Q: What does r²SCAN+rVV10 give for I6LiU [P-31m]?
A: The U-projected spin moment magnitude from a calculation with spin-orbit coupling is 1.29 μ_B.

Task: estimate the DFT-r2SCAN result for Ag6BaCa5 [Cmmm].
Answer: ε_1 at 633 nm -2.2 and absorptive part ε_2 of the complex permittivity for 633 nm light 9.4

Q: What does DFT-r2SCAN give for CuSeY2 [Cmcm]?
A: The 44 component of the elastic stiffness tensor in Voigt notation is 39.2 GPa, the 55 component of the elastic stiffness tensor in Voigt notation is 64.4 GPa and the 66 component of the elastic stiffness tensor in Voigt notation is 20.7 GPa.

Task: estimate the r²SCAN+rVV10 with HSE06 band edges result for a Zn-on-Si antisite defect in Ag2SiTe4Zn [I-4] (at the chemical potential limit most favorable to the defect).
Answer: formation energy with the Fermi level at midgap 0.53 eV

Task: estimate the DFT-r2SCAN result for CsHgPd2 [R-3m].
Answer: ⟨q_Bader⟩(Cs) 0.74 e, ⟨q_Bader⟩(Pd) -0.32 e and ⟨q_Bader⟩(Hg) -0.10 e

Q: What does r²SCAN+U+rVV10 give for Cs2AgMnCl5 [Cmc21]?
A: The silver electric field gradient (V_zz) is 5.52 ×10²¹ V/m², the electric field gradient asymmetry η at the silver nucleus is 0.57, the manganese electric field gradient (V_zz) is -2.62 ×10²¹ V/m², the electric field gradient asymmetry η at the manganese nucleus is 0.00, the magnitude of C_Q(Mn) is 20.9 MHz and the highest ν_NQR(Mn) is 6.27 MHz.

Task: estimate the r²SCAN+rVV10 result for non-crystalline Ge0.34Ti0.34Ta0.32O2.16 (remark: a learned potential made the glass).
Answer: mass density ρ_m 5.063 g/cm3, modulus of elasticity in tension 77.267 GPa, average coordination number of the cations 4.979, mean nearest-neighbour bond distance 1.877 Å and formation energy -2.667 eV/atom

Q: What does DFT-HSE06 give for As2O8SrZr [C2/m]?
A: The optical permittivity ε_opt is 2.98, the refractive index (RI) is 1.73, the birefringence δ is 0.020, the electronic zero-frequency reflectivity R(0) is 0.071 and the electronic polarizability is 17.1 Å³ per formula unit.

Task: estimate the r²SCAN+U+rVV10 result for AuBr6Cs2Ni [I4/mmm].
Answer: ΔE_hull 78 meV per atom, mass per unit volume 5.43 g/cm3 and ΔE_f with SOC -1.064 eV/atom

Task: estimate the DFT-r2SCAN result for CoLu3 [Pnma] (remark: metallic, and in good metals electrons carry most of the heat).
Answer: bulk/shear modulus ratio 2.49, v_l 2.91 km/s, shear wave velocity 1.49 km/s, average speed of sound 1.66 km/s, Debye temperature (Θ_D) 174 K and lower limit of lattice thermal conductivity 0.40 W/mK

Q: What does HSE06 + spin-orbit coupling give for electron transport in Bi2F8Sr [C2/m]?
A: The absolute Seebeck coefficient S(T = 300 K) at doping level N = 1e+18 cm⁻³ is -731 μV/K, the absolute Seebeck coefficient S(T = 300 K) at doping level N = 1e+19 cm⁻³ is -533 μV/K, the absolute Seebeck coefficient S(T = 300 K) at doping level N = 1e+20 cm⁻³ is -335 μV/K and the absolute Seebeck coefficient S(T = 300 K) at doping level N = 1e+21 cm⁻³ is -141 μV/K.

Task: estimate the r²SCAN with HSE06 band edges result for ScPd3 on c-BN(001) (remark: this method failed its lab check).
Answer: n-type Schottky barrier 3.37 eV and p-type Schottky barrier 2.42 eV

Task: estimate the DFT-r2SCAN result for HfMgNa2Te4 [P2/m].
Answer: lowest optical phonon frequency at Γ (imaginary shown as negative) 42.55 cm-1

Task: estimate the DFT-r2SCAN result for GePd2Pt [Fmmm].
Answer: intraband plasma frequency 2.31 eV, rms Fermi velocity ⟨v_F²⟩^(1/2) 4.62 ×10⁵ m/s, ρ_0λ product 46.1 ×10⁻¹⁶ Ω m², minimum plasma frequency 2.14 eV, maximum Drude plasma frequency 2.49 eV and ρλ along the most favorable axis 38.9 ×10⁻¹⁶ Ω m²

Q: What does r²SCAN+rVV10 give for RuAl(100) with an Ir3Si4(100) overlayer?
A: The work of separation is 6.37 J m⁻², the minimum interfacial distance is 2.31 Å and the contact potential difference V_CPD is 0.127 eV.

Q: What does r²SCAN+rVV10 give for As4K8Ti [Fd-3m]?
A: The ΔE_hull is 0.0 meV per atom, the cohesive energy (E_coh) is 2.53 eV/atom and the mass per unit volume is 2.50 g/cm3.

Task: estimate the DFT-HSE06 result for a disordered solid solution of MgGexSi1−xAs2 (x = 0.625) [I-42d].
Answer: calculated E_g (with SOC) 1.75 eV

Q: What does r²SCAN+rVV10 give for Mg3Se4Zn [P-43m]?
A: The mass per unit volume is 3.75 g/cm3, the decomposition energy (negative if stable) is 31 meV per atom and the cohesive energy (E_coh) is 3.52 eV/atom.

Task: estimate the r²SCAN+rVV10 result for Sb3Se8Tl3V [R-3m].
Answer: V-projected spin moment magnitude from a calculation with spin-orbit coupling 1.85 μ_B

Task: estimate the r²SCAN+rVV10 result for ScGaSb2 [R3m].
Answer: E_f -0.46 eV/atom

Task: estimate the r²SCAN+rVV10 result for Cs3Ag3Sb2 [R-3m].
Answer: B_0 20 GPa

Q: What does DFT-r2SCAN give for LuNi2Si2 [I4/mmm]?
A: The absorption cross section per unit volume of a small sphere in water from 400 to 700 nm is 22 μm²/μm³ and the absorption cross section per unit volume of a small sphere in water from 700 to 1350 nm is 6.3 μm²/μm³.

Task: estimate the r²SCAN+U result for CrMn2O9Pb2 [P-1].
Answer: 44 component of the elastic stiffness tensor in Voigt notation 19.7 GPa, 55 component of the elastic stiffness tensor in Voigt notation 26.5 GPa, 66 component of the elastic stiffness tensor in Voigt notation 56.0 GPa, 14 component of the elastic stiffness tensor in Voigt notation 0.5 GPa, 15 component of the elastic stiffness tensor in Voigt notation -2.6 GPa and 16 component of the elastic stiffness tensor in Voigt notation -0.7 GPa

Q: What does DFT-r2SCAN give for NbPt2Ta [Cmmm]?
A: The phonon energy at 50% accumulation of the 77 K electrical resistivity is 15 meV.

Q: What does r²SCAN+rVV10 give for In3Se2 [Fdd2]?
A: The minimum In–Se interatomic distance is 2.80 Å.

Q: What does DFT-r2SCAN give for Al5Au2Sr [Immm] (remark: metallic, and in good metals electrons carry most of the heat)?
A: The electronic thermal conductivity from the Wiedemann–Franz law at 300 K is 46 W/mK, the bulk/shear modulus ratio is 1.71, the v_l is 4.92 km/s, the shear wave velocity is 2.82 km/s, the average speed of sound is 3.14 km/s, the Debye temperature (Θ_D) is 347 K and the lower limit of lattice thermal conductivity is 0.81 W/mK.

Task: estimate the r²SCAN+rVV10 result for C17H19IrOS [P-1].
Answer: energy separation ΔE to the next valence band 0.29 eV

Q: What does DFT (LDA) give for rocksalt europium monoselenide [Fm-3m]?
A: The E_f is -2.13 eV/atom.
As measured, EuSe (Fm-3m) has a formation enthalpy of -392.5 kJ/mol, or -2.034 eV/atom.

Task: estimate the r²SCAN shifted to the HSE06 gap result for F6InLiTl2 [Fm-3m].
Answer: energy at which direct absorption first reaches 10 per micrometre 5.27 eV, α_dir(589 nm) 0.00 per μm and limiting efficiency of a 0.5-micrometre-thick solar cell based on the direct absorption spectrum 0.0 %

Q: What does r²SCAN+rVV10 give for Ag2HgS3SnTe [Cm]?
A: The bandgap pressure coefficient α_P is 26.8 meV/GPa, the calculated band gap volume deformation potential is -1.22 eV, the calculated change in the smallest direct energy gap per unit volumetric strain is -1.47 eV and the inverse volume compressibility is 45.4 GPa.

Q: What does TM give for Ca2PdPt3 [R-3m]?
A: The volume is 18.5 Å³ per atom.

Q: What does DFT-r2SCAN give for AlLaMg14 [P-6m2]?
A: The absorption cross section per unit volume of a small sphere in water from 400 to 700 nm is 8.5 μm²/μm³ and the absorption cross section per unit volume of a small sphere in water from 700 to 1350 nm is 2.0 μm²/μm³.